Simulation summary

Ta₄WMo₅ [No. 123] was studied in r²SCAN, where its imaginary part of the interband dielectric function at 3 eV equals 19 and its imaginary part of the interband dielectric function at 5 eV equals 18. Within HSE, CaIn₂SnCl₆ [No. 146] is found to have a calculated minimum direct energy gap of 3.68 eV, a calculated Eg^SOC of 3.64 eV and a calculated minimum direct band gap with spin-orbit coupling of 3.64 eV. Within r2SCAN shifted to the HSE06 gap, Cs₂ZnGe₂O₆ [No. 20] is found to have a long-wavelength refractive index of 1.71, an electronic part of the relative permittivity (εel) of 2.94, a refractive index at a wavelength of 589 nm of 1.74, a long-wavelength birefringence of 0.025, a birefringence at a wavelength of 589 nm of 0.026 and a reciprocal dispersive power of 47. Within r²SCAN, ReCo5 [Pmmn] is found to have a bulk modulus B of 243 GPa. E-type Eu₂Si₂O₇ [No. 62] was studied in r²SCAN, where its shortest Si–O bond length equals 1.60 angstrom and its shortest Eu–O bond length equals 2.28 angstrom. Within r2SCAN+SOC, LaGe [No. 63] is found to have a calculated band-gap energy of 0.0 eV. Measurements on LaGe (Pnma) find a band gap of 0 eV (metallic, no gap). Within HSE, HgB₄O₆F₂ [No. 2] is found to have a calculated band-gap energy of 5.0 eV. The Mössbauer hyperfine parameters of 119Sn in Sc₅Sn₃ [No. 193] was studied in r²SCAN, where its Sn IS vs. CaSnO₃ or SnO₂ equals 1.78 mm/s, its Sn quadrupole splitting equals -1.00 mm/s, its Vzz(Sn) equals 12.0 ×10²¹ V/m² and its EFG asymmetry parameter η at the Sn site equals 0.21. CaLa₂Te₃ [No. 71] was studied in r2SCAN+rVV10, where its Fermi-level DOS projected onto Ca 3d orbitals (per eV per Ca atom) equals 0.22, its Fermi-level DOS projected onto La 5d orbitals (per eV per La atom) equals 1.01, its Fermi-level DOS projected onto La 4f orbitals (per eV per La atom) equals 0.19, its Fermi-level DOS projected onto Te 5s orbitals (per eV per Te atom) equals 0.003 and its Fermi-level DOS projected onto Te 5p orbitals (per eV per Te atom) equals 0.062. Within r²SCAN, Sr₂Ag₃AuZn₄ [No. 115] is found to have a bare intraband plasma frequency ħω_p of 5.43 eV, a lowest unscreened intraband plasma energy over electric-field directions of 4.35 eV, a lowest plasmon excitation energy of 4.33 eV, an extent of the optically clear region above the plasmon energy of 0.00 eV, a plasmonic FOM (−Re ε/Im ε) at 633 nm of 1.2 and an opaque-surface solar absorptance α_sol of 23 %. Within r2SCAN+rVV10, La₂Ni₂I [No. 187] is found to have a reflectance (λ = 450 nm) of 43 %, a reflectance (λ = 550 nm) of 41 %, a reflectance (λ = 633 nm) of 42 % and a reflectance (λ = 650 nm) of 43 %. Within DD-RSH-CAM, F on the O site (FO) in berlinite (AlPO₄) [No. 152] (Wyckoff site 6c, atomic coordinates 0.12, 0.71, 0.27) is found to have a (+1/-1) defect level above the top of the valence band of 6.92 eV and a (+1/-1) defect level below the bottom of the conduction band of 4.01 eV. Within HSE, Ba₃Ce₂PaP₆ [No. 12] is found to have a maximum magnitude of the atomic-sphere moment μ(Ce) of 0.81 μB. Within r2SCAN+rVV10, vacancy-ordered double perovskite Cs₂PdI₆ is found to have a wavelength of the reflectance dip of 590 nm and a R at the reflectance dip of 6 %. Y₃ScO [No. 221] was studied in r²SCAN, where its total magnetic moment per atom equals 0.0 μB per atom. Within r2SCAN+D3(BJ)-ATM, RhPtZnCd [No. 47] (using the RhPtZnIn cell parameters) is found to have a DOS near EF (about ±0.2 eV) of 0.402 states/eV per atom.